DFT results

Crystal; Space group; Theory; Result; expt.
MgSiF₆·6H₂O; P2₁/c, No. 14; r2SCAN+rVV10; "E_above_hull 3 meV per atom; cohesive energy 4.06 eV/atom; density ρ 1.87 g cm⁻³"; density = 1.788 g/cm³
Sn2GeO4; P21; r2SCAN+rVV10; net spin moment 0.00 μB/atom; -